Computed values

formula & space group & theory & result \\
\hline
barium yttrium cobalt phosphide (BaYCo₄P₄) & P4/mmm & r2SCAN & μ_Y 0.05 Bohr magnetons; μ_Co 0.76 Bohr magnetons \\
elpasolite Cs₂LiEuCl₆ & - & r2SCAN+rVV10 & μ_Eu 6.12 Bohr magnetons; μ_Cl -0.03 Bohr magnetons \\
Nb-Ni-Zn compound NbNi₁₂Zn₃ & P4/mmm & r2SCAN & μ_Nb -0.06 Bohr magnetons \\
potassium ruthenium iridium oxide (KRuIrO₆) & P312 & r2SCAN & μ_Ru 1.16 Bohr magnetons; μ_Ir -0.84 Bohr magnetons; μ_O -0.05 Bohr magnetons \\
Fe-Ni-Cu compound Fe₄Ni₇Cu & P1̄ & r2SCAN & μ_Cu 0.06 Bohr magnetons \\
cesium barium uranium selenide (Cs₂BaUSe₄) & P2/m & r2SCAN+rVV10 & μ_U 2.02 Bohr magnetons \\
V-Fe-Ru compound V₅FeRu₄ & P4/mmm & r2SCAN & μ_Fe -2.35 Bohr magnetons \\
barium iron sulfide (Ba₃FeS₅) & Pnma & r2SCAN+rVV10 & μ_Fe 3.17 Bohr magnetons \\